An In vacancy defect (Vac_In) in AgCd2InS4 (space group #121) was studied in HSE06 (remark: further charges may be stable), where its (+3/+1) defect level above the top of the valence band equals 0.36 eV, its (+3/+1) defect level below the bottom of the conduction band equals 1.40 eV, its (+1/−1) defect level above the top of the valence band equals 0.89 eV, its (+1/−1) defect level below the bottom of the conduction band equals 0.87 eV, its (−1/−3) defect level above the top of the valence band equals 1.73 eV and its (−1/−3) defect level below the bottom of the conduction band equals 0.03 eV.
Within HSE06, antisite Zn on the Ga sublattice adjacent to W substituting for In (Zn_Ga–W_In) in InGaZnO4 (IGZO) (space group #10) (an ordered alloy) is found to have a (+2/+1) defect level above the top of the valence band of 2.36 eV, a (+2/+1) defect level below the bottom of the conduction band of 0.62 eV, a (+1/0) defect level above the top of the valence band of 2.90 eV and a (+1/0) defect level below the bottom of the conduction band of 0.08 eV.
Within DD-RSH-CAM, Zr substituting for Tb (Zr_Tb) in Ag2ErSe4Tb (space group #35) (remark: further charges may be stable; 4f levels left out) is found to have a (+1/0) defect level above the top of the valence band of 1.31 eV, a (+1/0) defect level below the bottom of the conduction band of 0.75 eV, a (0/−1) defect level above the top of the valence band of 2.05 eV and a (0/−1) defect level below the bottom of the conduction band of 0.01 eV.
Within HSE06+SOC, hole transport in kesterite-type copper zinc tin sulfide is found to have an absolute Seebeck coefficient S(T = 300 K) at doping level N = 1e+18 cm⁻³ of 575 uV/K, an absolute Seebeck coefficient S(T = 300 K) at doping level N = 1e+19 cm⁻³ of 380 uV/K, an absolute Seebeck coefficient S(T = 300 K) at doping level N = 1e+20 cm⁻³ of 202 uV/K and an absolute Seebeck coefficient S(T = 300 K) at doping level N = 1e+21 cm⁻³ of 65 uV/K.